Calculated properties

At the r2SCAN level, Cd5SrP4 (P-3m1) shows a cell volume (10 atoms) of 227.7 Å³. At the r2SCAN level, LuNi5 (P6/mmm) shows a cell volume (6 atoms) of 77.49 Å³. According to PBEsol, Mn3B10 (C2/m) has a cell volume of 375.4 Å³ and a number of formula units Z of 4. According to r2SCAN, K2CN2 (C2/m) has a cell volume (10 atoms) of 178.8 Å³ and a volume per atom of 17.88 Å³.